DFT results

| formula | symmetry | method | result |
|---|---|---|---|
| monoclinic LiAlSeS | Cc | DFT-r2SCAN | volume of the conventional unit cell (Z = 4) 343.0 Å³ |
| ScPd | Pm-3m | PET-OMATPES (a learned potential that was trained on r2SCAN), at its own relaxed structure and not DFT's | unit cell volume 35.96 Å³; number of formula units Z 1 |
| trigonal In<sub>4</sub>ScAlN<sub>6</sub> | P3m1 | PET-MAD-S 1.6 (machine-learned potential) | unit-cell volume 174.1 Å³; number of formula units Z 1 |
| Yb2ZnSe4 | Fd-3m | DFT-r2SCAN | unit cell volume (56 atoms) 1462 Å³ |
| monoclinic Ag<sub>2</sub>MgSiSe<sub>3</sub>S | Cm | DFT-r2SCAN | conventional cell volume (Z = 2) 387.0 Å³; volume per atom 24.19 Å³ |
| rhombohedral HgAl<sub>2</sub>Sb<sub>2</sub>O<sub>7</sub> | R32 | DFT-r2SCAN | volume of the conventional unit cell (hexagonal axes, Z = 3) 544.0 Å³ |
| Sc2O3 | R-3c | DFT-PBEsol | unit cell volume (hexagonal axes) 347.2 Å³; number of atoms in the cell 30 |
| hexagonal CaNi<sub>2</sub>Ga | P6<sub>3</sub>/mmc | r2SCAN+rVV10 | unit cell volume (8 atoms) 140.1 Å³ |
| MgRu2Sb | Fm-3m | r2SCAN+rVV10 | unit cell volume (16 atoms) 242.2 Å³ |
| monoclinic AlTiNS<sub>2</sub> | Cm | r2SCAN+rVV10 | cell volume (160 atoms) 2493 Å³ |
| Ba2Au6Tl5In | Pm | PET-MAD-S 1.6 (machine-learned potential) | conventional cell volume 368.3 Å³; number of formula units Z 1 |
| tetragonal Ag<sub>2</sub>CoSiO<sub>4</sub> | I-42m | DFT-PBEsol | cell volume V (16 atoms) 201.6 Å³ |
| monoclinic SnTe<sub>5</sub> | P2/m | optB86b-vdW | cell volume 193.5 Å³; number of atoms in the cell 6 |
| trigonal WV<sub>3</sub>N<sub>4</sub> | P3m1 | PET-OMat-S (machine-learned potential) | unit cell volume 89.50 Å³; number of atoms in the cell 8; volume per atom 11.19 Å³ |
| orthorhombic Ge<sub>3</sub>Si<sub>2</sub>C<sub>3</sub> | Fmm2 | BEEF-vdW | volume of the conventional unit cell 439.5 Å³; number of formula units Z 4 |
| rhombohedral Mn<sub>2</sub>ScNbO<sub>6</sub> | R3 | r2SCAN+U | cell volume V (hexagonal axes) 348.3 Å³; number of atoms in the cell 30 |